DFT results

r²SCAN gives Ni₉TaGe₂ [P4/mmm] a colour parameter L* of 82, a CIELAB red-green coordinate a* of 1, a CIE b* of 5 and a chroma (C*ab) of 5.